DFT results

Q: What does TASK give for tetragonal GeSiC2 (P-4m2)?
A: The calculated difference between the minimum direct gap and the fundamental gap with the TASK functional is 0.39 eV.

Task: estimate the TASK result for orthorhombic LiLuTiO4 (Pnma).
Answer: calculated difference between the minimum direct gap and the fundamental gap with the TASK functional 0.00 eV

Q: What does TASK give for tetragonal Ga2SiTe (I-42d)?
A: The calculated difference between the minimum direct gap and the fundamental gap with the TASK functional is 0.15 eV.